{"formula": "Na4TlCu3F12", "sg": "Im-3", "xc": "r2SCAN+U", "E_hull [meV atom⁻¹]": 101, "DOS at EF [per eV per atom]": 0.76, "bare Sommerfeld coefficient [mJ/(mol K²)]": 35.8, "density [g cm⁻³]": 4.51, "SOC-corrected formation energy [eV/atom]": -2.259}
{"formula": "ScHf4S8", "sg": "R-3m", "xc": "r²SCAN", "E_hull [meV atom⁻¹]": 0.0, "energy of cohesion [eV/atom]": 5.96, "DOS at EF [per eV per atom]": 0.30, "bare Sommerfeld coefficient [mJ/(mol K²)]": 9.4, "density [g cm⁻³]": 6.23, "SOC-corrected formation energy [eV/atom]": -1.866}